crystal, space group, method, remark, result
MnZnSb, P21/m, r²SCAN, -, C11 93.0 GPa; C12 20.1 GPa; C13 44.8 GPa; C22 103 GPa; C23 36.1 GPa; C33 139 GPa
Ca12Cu6In, Im-3, r²SCAN, -, C11 46.7 GPa; C12 18.9 GPa; C44 11.9 GPa
orthorhombic MoO2Cl2·H2O, No. 31, r2SCAN+rVV10 and r2SCAN, -, C11 31.4 GPa; C12 16.5 GPa; C13 12.5 GPa; C22 85.3 GPa; C23 15.9 GPa; C33 36.7 GPa
trigonal SrCaAu2P2, No. 164, r²SCAN, -, C11 168 GPa; C12 71.5 GPa; C13 33.4 GPa; C33 97.1 GPa; C44 32.8 GPa; C14 5.2 GPa
Mg3Co2Ga7, C2/c, r²SCAN, -, C46 -1.4 GPa
orthorhombic AlSbSe3, No. 36, r2SCAN+rVV10, elastically unstable, C44 -3.4 GPa; C55 21.1 GPa; C66 -6.8 GPa
MgAg3Al2, P63/mmc, r²SCAN, -, C11 152 GPa; C12 76.4 GPa; C13 63.6 GPa; C33 80.8 GPa; C44 9.9 GPa
monoclinic SrMg3Ga, No. 11, r²SCAN, -, C11 61.8 GPa; C12 21.1 GPa; C13 19.3 GPa; C22 62.5 GPa; C23 25.7 GPa; C33 56.4 GPa
orthorhombic NdAgAs2, No. 62, r²SCAN, -, C11 117 GPa; C12 53.3 GPa; C13 49.5 GPa; C22 154 GPa; C23 58.5 GPa; C33 142 GPa
orthorhombic MnSn3Te4, No. 65, r2SCAN+rVV10, -, C44 16.5 GPa; C55 53.9 GPa; C66 16.7 GPa
cubic HfCoAs, No. 216, r²SCAN, -, C11 301 GPa; C12 106 GPa; C44 90.0 GPa
Mg8In2Sn, C2/m, r²SCAN, -, C11 72.1 GPa; C12 27.0 GPa; C13 36.5 GPa; C22 78.8 GPa; C23 28.0 GPa; C33 71.4 GPa
tetragonal Ni5GeP, No. 123, r²SCAN, -, C11 311 GPa; C12 154 GPa; C13 170 GPa; C33 288 GPa; C44 95.9 GPa; C66 73.9 GPa
hexagonal SrCu2Ag3, No. 191, r²SCAN, -, C11 110 GPa; C12 57.2 GPa; C13 61.8 GPa; C33 133 GPa; C44 31.4 GPa
monoclinic Ba3SrIr, No. 9, r2SCAN+rVV10, -, C46 0.8 GPa
hexagonal Ta4Co3, No. 191, r²SCAN, -, C11 409 GPa; C12 128 GPa; C13 118 GPa; C33 403 GPa; C44 81.9 GPa
tetragonal V4Cr3Rh, No. 123, r²SCAN, -, C11 261 GPa; C12 126 GPa; C13 58.5 GPa; C33 332 GPa; C44 77.4 GPa; C66 129 GPa
orthorhombic La3Au9In2, No. 71, r²SCAN, -, C44 26.7 GPa; C55 6.4 GPa; C66 20.0 GPa
tetragonal V4Mn5Zn, No. 123, r²SCAN, -, C11 171 GPa; C12 60.4 GPa; C13 45.3 GPa; C33 235 GPa; C44 82.8 GPa; C66 93.1 GPa
La2Mg4NiRh, Amm2, r²SCAN, -, C44 9.6 GPa; C55 33.7 GPa; C66 49.5 GPa
monoclinic V2Pd5Pt5, No. 12, r²SCAN, -, C46 -1.5 GPa
orthorhombic In3GaSn2, No. 65, r²SCAN, -, C11 62.2 GPa; C12 35.2 GPa; C13 48.4 GPa; C22 50.7 GPa; C23 31.0 GPa; C33 57.7 GPa
triclinic La11V4O26, No. 2, r2SCAN+U, -, C24 -7.0 GPa; C25 -1.2 GPa; C26 1.2 GPa; C34 -10.9 GPa; C35 -1.7 GPa; C36 10.2 GPa
KNaMg2Si4O10F2, C2/m, r²SCAN, -, C11 251 GPa; C12 92.7 GPa; C13 15.9 GPa; C22 257 GPa; C23 19.5 GPa; C33 68.8 GPa